DFT results

Within r2SCAN meta-GGA, Ta2FePdSn2 (I-42d) is found to have a CBM effective mass of 1.00 m_0.
Within r2SCAN meta-GGA, Mg5In (P-62m) is found to have a first-neighbor distance r(Mg–In) of 3.15 Å and a dNN(Mg–Mg) of 3.16 Å.
YTiIr2Al (I-4m2) was studied in r2SCAN meta-GGA, where its 4d-projected electron count per Y site in the occupied bands equals 1.9, its occupied Y 4d band center relative to the Fermi level equals -2.89 eV, its 3d-projected electron count per Ti site in the occupied bands equals 2.8, its occupied Ti 3d band center relative to the Fermi level equals -2.46 eV, its 5d-projected electron count per Ir site in the occupied bands equals 8.1 and its occupied Ir 5d band center relative to the Fermi level equals -3.18 eV.
Within r2SCAN+U, CrNbF6 (I4/mmm) is found to have a CBM effective mass of 49.00 m_0.